DFT results

We ran HSEsol on Cd2Pd3Pt in P4/mmm, No. 123 and found that its volume of the conventional unit cell (6 atoms) is 94.34 Å³.

When MgO2Sn in Pm, No. 6 is calculated with GGA-PBE, the volume of the unit cell is 257.7 Å³ and the number of formula units Z is 4.

When Ag3F2 in I4/mmm, No. 139 is calculated with HSE, the volume of the unit cell (Z = 4) is 358.8 Å³.

We ran r²SCAN on B2InLaO6 in R-3c, No. 167 and found that its unit cell volume (hexagonal axes) is 727.8 Å³, its number of formula units Z is 6 and its volume per atom is 12.13 Å³.

When AgBaInMg2 in I4mm, No. 107 is calculated with r²SCAN, the cell volume V is 284.4 Å³ and the number of formula units Z is 2.

We ran GFN1-xTB (tight binding) on S2Ti in Pbca, No. 61 and found that its volume of the unit cell is 398.8 Å³, its number of atoms in the cell is 24 and its volume per atom is 16.62 Å³.

We ran LDA on MgZn2O3 in Cmc21 and found that its unit-cell volume is 278.6 Å³, its number of atoms in the cell is 24 and its volume per atom is 11.61 Å³.

When BaGe3Mg4 in P4/mmm, No. 123 is calculated with PET-OMAD-S (machine-learned potential), the volume of the unit cell (Z = 1) is 184.8 Å³.